Calculations on Ca3Al2Te6 (R3) with PBEsol yield an effective mass of electrons of 1.13 m_e.

With r²SCAN, we obtain for LaCo2Ru (R-3m) a number of electrons in occupied 5d states per La atom of 2.2, a DOS-weighted average of E − E_F over occupied La 5d states of -2.33 eV, a number of electrons in occupied 4f states per La atom of 0.2, a DOS-weighted average of E − E_F over occupied La 4f states of -1.69 eV, a number of electrons in occupied 3d states per Co atom of 7.7 and a DOS-weighted average of E − E_F over occupied Co 3d states of -2.48 eV.

With r²SCAN, we obtain for Y12Ni6Bi (Im-3) (remark: metallic, and in good metals electrons carry most of the heat) a B/G ratio of 2.07, a v_l of 4.08 km/s, a sound velocity v_T (shear mode) of 2.21 km/s, an average sound velocity of 2.47 km/s, a Debye temperature T_D of 253 K and a κ_L,min of 0.56 W/mK.

With HSE06, we obtain for Cu3ScS3 (R-3) (remark: without LO-TO splitting) a highest optical phonon frequency at Γ of 332 cm^-1.

With r²SCAN+rVV10 shifted to the HSE06 gap, we obtain for Ca3In2Cl8 (C2/m) an energy at which direct absorption first reaches 1 per micrometre of 4.75 eV, a calculated excess of the optical onset over the energy gap of 0.03 eV, an energy at which direct absorption first reaches 10 per micrometre of 4.83 eV, a direct absorption coefficient at 589 nm of 0.00 per μm and a photovoltaic efficiency limit of a 0.5 μm film from direct optical transitions of 0.0 %.

With r²SCAN, we obtain for Nb3Mo (Immm) a frequency of the lowest Γ-point optical mode (negative values denote imaginary frequencies) of 167.0 cm^-1.

Calculations on La2Fe12P7 (Pm) with r²SCAN yield a closest Fe–P contact distance of 2.21 Å and a closest La–P contact distance of 2.91 Å.

Calculations on O-site N in La3AlO6 (Cmc2_1) (Wyckoff position 4a (0, 0.45, 0.69)) with r²SCAN with HSE06 band edges (remark: further charges may be stable) yield a ZPL of the conduction-band-to-defect transition (initial charge state 0) of 3.37 eV, a reorganization energy for electron capture by the q = 0 defect of 1.19 eV, a mean phonon energy of the q → q − 1 electron-capture transition with q = 0 of 51 meV, a lower bound on the Huang–Rhys factor S for electron capture in charge state 0 of 23.6 and a vertical emission energy for radiative electron capture by the 0 state of 2.17 eV.

Calculations on BaPd2Cu3 (P6/mmm) with WC yield an average DOS within approximately ±0.2 eV of the Fermi level of 0.299 states/eV per atom.

With r²SCAN+rVV10, we obtain for Ca12P5N2 (C2/m) a closest Ca–N contact distance of 2.40 Å and a closest Ca–P contact distance of 2.87 Å.

Calculations on Gd2CoGa8 (P4/mmm) with r²SCAN yield a modulus of rigidity (G) of 55.3 GPa, a Young's modulus of elasticity of 136 GPa, a ν of 0.23, a D_calc of 7.84 g/cm3, a modulus of hydrostatic compression of 84.5 GPa and a universal anisotropy of 0.03.

Calculations on n-type conduction in K5CuSb2 (R-3m) with r²SCAN with spin–orbit coupling yield a maximum PF/τ at room temperature with a Seebeck coefficient of at least 100 μV/K in magnitude of 2.1 ×10¹⁰ W/(m K² s).

Calculations on HfRh2Zn (P4/mmm) with r²SCAN yield an ab-plane electron-phonon resistivity at room temperature of 13.99 μΩ cm, a c-axis resistivity due to electron-phonon scattering at room temperature of 10.50 μΩ cm, a λ of 0.093 and a 300 K electron mean free path of 32.67 nm.

With PBE0, we obtain for ilmenite-type LiNbO3 a calculated VBM–CBM gap of 6.37 eV. Experiment gives LiNbO3 (R3c) a band gap of 4.0 eV (approximate value).

With r²SCAN with HSE06 band edges, we obtain for Mo on the Er site in ErMoO4F (P2_1/c) (under the most favorable growth conditions for the defect) (remark: further charges may be stable) a ΔE_f(q = +3) with the Fermi energy at the VBM of -5.12 eV, a ΔE_f(q = +2) with the Fermi energy at the VBM of -3.58 eV, a ΔE_f(q = +1) with the Fermi energy at the VBM of -1.09 eV, a ΔE_f(q = 0) with the Fermi energy at the VBM of 1.92 eV and a ΔE_f(q = -1) with the Fermi energy at the VBM of 6.63 eV.

Calculations on I substituting for S in TiPt2SSe5 (P3m1) (1 in 4) with rVV10 yield an average DOS within approximately ±0.4 eV of the Fermi level of 0.446 states/eV per atom.